DFT results

According to DFT (r2SCAN), NbCoRuZn in F-43m has a ΔE_hull of 25 meV/atom, a cohesive energy per atom of 4.96 eV per atom, a density of states at the Fermi level of 0.20 per eV per atom, an unrenormalized Sommerfeld coefficient γ0 of 1.92 mJ/(mol K²) and a mass per unit volume of 9.63 g/cm3.
According to DFT (r2SCAN), Hf4IrCu in P4/mmm has a ΔE_hull of 58 meV/atom, a cohesive energy per atom of 6.50 eV per atom, a density of states at the Fermi level of 0.47 per eV per atom, an unrenormalized Sommerfeld coefficient γ0 of 6.66 mJ/(mol K²), a mass per unit volume of 14.34 g/cm3 and an energy of formation including the spin-orbit interaction of -0.427 eV per atom.
At the r2SCAN+rVV10 level, Cd3Zn2TeSe4 in Imm2 shows a CV at 50 K of 104 J/(mol K), a CV at 100 K of 183 J/(mol K), a CV at 200 K of 229 J/(mol K), a CV at 298 K of 240 J/(mol K), a CV at 600 K of 247 J/(mol K) and a CV at 1000 K of 249 J/(mol K).
According to DFT (r2SCAN), PrMn2Si2 in I4/mmm has a ΔE_hull of 0.0 meV/atom, a density of states at the Fermi level of 0.61 per eV per atom, an unrenormalized Sommerfeld coefficient γ0 of 7.20 mJ/(mol K²), a mass per unit volume of 5.65 g/cm3 and a net magnetisation without the 4f contribution of 0.00 μB per formula unit. Experiment gives it a density of 5.94 g/cm³ (ThCr2Si2 type, powder, 293 K, from lattice constants, neutron diffraction).
According to PBEsol+DMFT, Sc2RuCd2 in I4/mmm has a Sommerfeld coefficient γ of 5.595 mJ/(mol K²).
According to r2SCAN+rVV10, AgIn3As2Se2 in P-4m2 has a CV at 50 K of 83.2 J/(mol K), a CV at 100 K of 143.2 J/(mol K), a CV at 200 K of 181.6 J/(mol K), a CV at 298 K of 191.2 J/(mol K), a CV at 600 K of 197.6 J/(mol K) and a CV at 1000 K of 198.4 J/(mol K).
At the DFT (r2SCAN) level, Sr4CaAg2 in P2_1/m shows a ΔE_hull of 66 meV/atom, a cohesive energy per atom of 2.25 eV per atom, a density of states at the Fermi level of 0.86 per eV per atom, an unrenormalized Sommerfeld coefficient γ0 of 14.21 mJ/(mol K²) and a mass per unit volume of 3.64 g/cm3.
According to PBEsol+DMFT, RhAl4Ge in I4_1/amd has a Sommerfeld coefficient γ of 4.326 mJ/(mol K²).
At the DFT (r2SCAN) level, MgSnSb2 in I-42d shows a lowest zone-center optical phonon frequency (negative if imaginary) of 45.86 cm^-1, a mean linear thermal expansivity at 300 K of 4.098 ×10⁻⁶ K⁻¹, a mode-averaged Grüneisen parameter at T = 300 K of 0.443, an isobaric heat capacity at 300 K of 95.16 J/(mol K) and a S(298.15 K) of 161.28 J/(mol K).
According to PET-OMAD-S (machine-learned potential), Sc2YN3 in P-3m1 has a S(298.15 K) of 102.42 J/(mol K).
According to DFT (r2SCAN), Sc6MgZr3 in P2_1/m has a ΔE_hull of 46 meV/atom, a cohesive energy per atom of 4.27 eV per atom, a density of states at the Fermi level of 1.01 per eV per atom, an unrenormalized Sommerfeld coefficient γ0 of 23.7 mJ/(mol K²) and a mass per unit volume of 3.92 g/cm3.
At the PBEsol+DMFT level, Co3NiGa2 in P-3m1 (on the lattice of Rh3NiGa2) shows a Sommerfeld coefficient γ of 65.82 mJ/(mol K²).
According to DFT (r2SCAN), Mg3CoAl3Ge2 in P-62m has a ΔE_hull of 125 meV/atom, a cohesive energy per atom of 3.37 eV per atom, a density of states at the Fermi level of 0.22 per eV per atom, an unrenormalized Sommerfeld coefficient γ0 of 4.59 mJ/(mol K²) and a mass per unit volume of 3.96 g/cm3.
At the DFT (r2SCAN) level, Co4NiPt5 in P4/mmm shows a ΔE_hull of 5 meV/atom, a cohesive energy per atom of 5.33 eV per atom, a density of states at the Fermi level of 0.83 per eV per atom, an unrenormalized Sommerfeld coefficient γ0 of 19.6 mJ/(mol K²), a mass per unit volume of 15.86 g/cm3 and an energy of formation including the spin-orbit interaction of -0.124 eV per atom.
At the r2SCAN, harmonic, at constant volume level, TaGe2 in Pnma shows a harmonic heat capacity at 298 K by r2SCAN of 70.8 J/(mol K).
At the r2SCAN+rVV10 level, non-crystalline 46Al2O3-46.7SiO2-7.3TiO2 (mol%) (remark: a learned potential made the glass) shows a vibrational entropy at 300 K of 1.65 k_B per atom and a zero-point vibrational energy (ZPVE) of 95.0 meV/atom.